First-principles data

Crystal; Symmetry; System; Functional; Result
Ca2IrPdP2; Pmc21; -; r2SCAN; "modulus of elasticity in shear 41.3 GPa; Young's modulus (Y) 108 GPa; Poisson ratio 0.31; density ρ 6.22 g cm⁻³; bulk modulus −V(∂P/∂V) 89.7 GPa; universal anisotropy 0.68"
Ba9Mn7O21; R-3c, #167; -; r2SCAN; "maximum local moment m_max 4.09 μ_B; saturation magnetisation μ_0M_s 0.00 T; energy by which FM order is favored over the best competing order -98 meV per magnetic atom"
Nb6Zn7; R-3m, #166; -; r2SCAN; "λ_e-ph 0.21; percentage of the electron-phonon coupling constant λ from the three lowest branches 10 %; superconducting T_c 0.00 K; anisotropic superconducting transition temperature 0.00 K; phonon-enhanced Sommerfeld coefficient 10 mJ/(K² mol of formula units); density of states at the Fermi level for both spins 0.27 per eV per atom"
Sc3ZrC2Sb2; P3m1, #156; -; r2SCAN; density of states at the Fermi energy including spin-orbit interaction 0.52 per eV per atom
paulmooreite (Pb2As2O5); -; -; r2SCAN; "average phonon frequency of the Pb atoms 78 1/cm; average phonon frequency of the As atoms 234 1/cm; average phonon frequency of the O atoms 388 1/cm"
ZrW2; Fd-3m, #227; -; r2SCAN; "reflectivity at 450 nm 60 %; reflectivity at 550 nm 60 %; reflectivity at 633 nm 58 %; reflectivity at 650 nm 58 %"
Ca4Au3Sn; Pmm2, #25; -; r2SCAN; ρλ along the worst axis 40.5 ×10⁻¹⁶ Ω m²
C2H3KS3; P21/c; electrons; HSE06 with spin–orbit coupling; "maximum power factor per unit relaxation time (PF/τ) at room temperature 11 ×10¹⁰ W/(m K² s); maximum power factor per unit relaxation time (PF/τ) at 600 K 14 ×10¹⁰ W/(m K² s); maximum power factor per unit relaxation time (PF/τ) at 900 K 15 ×10¹⁰ W/(m K² s)"
Sr2Si5N8(100); Pmn21, #31; -; r2SCAN; surface ionization energy 5.4 eV
C7H4EuO5P; Pna21, #33; -; HSE06; calculated band-gap energy 2.1 eV
orthorhombic FeTe2; -; N dopant on a Te site (N(Te)), under the most favorable growth conditions for the defect; r²SCAN with HSE06 band edges; "charge-state +1 formation energy (E_F at the VB maximum) 3.99 eV; charge-state 0 formation energy (E_F at the VB maximum) 4.27 eV; charge-state -1 formation energy (E_F at the VB maximum) 5.14 eV"
Y3IrCu2Al3(11-20); P-62m, #189; Al-terminated, with 2 Y beneath; r2SCAN; E_vac − E_F 3.2 eV
Hf2Zn3Ga; Pmm2, #25; Au dopant on a Zn site (Au(Zn)) (next to 2 Ga and 1 Zn), 1/18 substitution; LDA; DOS within ~0.4 eV of E_F 0.482 states/eV per atom
BiCu3Co4O12; Im-3, #204; -; r²SCAN+U; "abs(C_Q) for Co 12.3 MHz; highest pure quadrupole resonance frequency of cobalt 2.44 MHz; EFG tensor eigenvalue V_zz for O -12.8 ×10²¹ V/m²; η_Q(O) 0.12; abs(C_Q) for O 7.91 MHz; highest pure quadrupole resonance frequency of oxygen 2.36 MHz"
C15H18ClNO; P21, #4; -; r²SCAN+rVV10; CBM effective mass 5.20 mₑ
film of P-3m1 PtTe2 (0001) on Pnma LaAsTe (100); -; -; r²SCAN+rVV10; "smallest cross-interface atomic separation 3.27 Å; interfacial dipole shift 1.91 eV"
Rb2Ir3O8; C2/m, #12; -; r2SCAN; "density ρ 6.95 g cm⁻³; energy relative to competing phases 5 meV per atom; cohesive energy (E_coh) 4.62 eV per atom"
MnIn2Al6; P-62c, #190; -; PBEsol+SOC; "DOS within ~0.4 eV of E_F 0.468 states/eV per atom; maximum local spin moment 2.886 μ_B; largest single-atom μ_orb (magnitude) 0.020 μ_B"
SrV4O10; P-1; -; r²SCAN+U; "modulus of elasticity in shear 46 GPa; Young's modulus (Y) 119 GPa"
K3In2AlTe6; I4/mcm; (110) surface; r²SCAN+rVV10; specific surface energy 0.3 J/m^2
rhombohedral perovskite LaAlO3; -; -; r2SCAN; "centre of the most intense infrared absorption band 425 1/cm; intensity of the strongest infrared line 1730 km/mol; summed IR intensity ΣI_IR 4659 km/mol; highest polar LO phonon frequency 729 1/cm"
Mn2ScS4; P41, #76; -; r2SCAN; "energy above the ground-state hull 36 meV per atom; cohesive energy (E_coh) 4.59 eV per atom; density ρ 3.35 g cm⁻³"
V2WGe6; C222, #21; -; r2SCAN; "partial DOS of V 3d states at E_F per eV and V atom 0.71; partial DOS of W 5d states at E_F per eV and W atom 0.38; partial DOS of Ge 4s states at E_F per eV and Ge atom 0.008; partial DOS of Ge 4p states at E_F per eV and Ge atom 0.052"
AgMnF5; P-1; -; r²SCAN+U; density ρ 4.43 g cm⁻³